Calculated properties

1. C7H6N2O3 (space group P21/c): r²SCAN+rVV10 volume of the unit cell 691.9 Å³, number of atoms in the cell 72